Crystal & Space group & Functional & Remark & Result \\
\hline
LuAcBe2Si2 & P63/mmc, #194 & r2SCAN & - & magnetic moment per formula unit 0.91 μB \\
As3Se4 & R-3m, #166 & r2SCAN+rVV10 & - & total spin moment per formula unit 0.00 μB \\
CaGeN2 & Pca21 & HSE06 & - & magnetic moment 0.00 μB per formula unit \\
CuCo5 & P-62m & optB88-vdW & another spin order may be lower & net moment 7.93 μB/formula unit \\
C4H16ClN8NpO6 & C2/c, #15 & r2SCAN+rVV10 & - & magnetic moment per formula unit 2.00 μB \\
CaFe4Sb12 skutterudite & - & PBE & other calculations of this phase find no net moment & net magnetic moment 1.98 μB per formula unit \\
CrFeTeO6 & P42nm, #102 & r2SCAN & - & magnetic moment per formula unit 2.00 μB \\
BaIrSnO6 & P312, #149 & PBEsol & not the ground state & total spin moment 2.69 μB/formula unit \\
Mg4CrAsSe3 & P4/nmm, #129 & r2SCAN+rVV10 & - & net magnetic moment 0.00 μB per formula unit \\
SrGa2As2O7 & R32, #155 & r2SCAN & - & total magnetic moment per formula unit 0.00 μB \\
CdMnAl4Se8 & P-4 & r2SCAN & - & total spin moment per formula unit 0.00 μB \\
Ba2CuFe2O5 & Immm, #71 & PBE+U & - & net magnetic moment 0.00 μB per formula unit \\